Simulation summary

MgZnCo₂F₁₀ (magnesium zinc cobalt fluoride) (space group C2, no. 5)
functional: LAK
remark: another spin order may be lower
total magnetic moment: 8.00 μB per formula unit

CuMn7C2 (space group P4/mmm)
functional: DFT-LDA
remark: doubtful; another spin order may be lower
total magnetic moment: 2.64 μB per formula unit

MnTaVO₆ (manganese tantalum vanadium oxide) (space group P3̄1c, no. 163)
functional: r2SCAN+U
total magnetic moment: 0.00 μB per formula unit

Bi₂GaSnTe₆ (bismuth gallium tin telluride) (space group R3̄m, no. 166)
functional: r2SCAN+rVV10
total magnetic moment: 0.00 μB per formula unit